BiF5 in P4bm by r²SCAN+D4 → unit cell volume (Z = 2) 184.8 Å³
TiGe3O8 in C2/m by PET-OMat-S (machine-learned potential) → unit cell volume 240.1 Å³, number of atoms in the cell 24, volume per atom 10.01 Å³
Hf-Co-Au compound Hf2Co2Au in P4/mbm by r²SCAN → unit cell volume (Z = 2) 156.1 Å³
Al3N2As in P3m1 by MACE-MPA-0 (machine-learned potential) → unit cell volume 171.6 Å³, number of atoms in the cell 12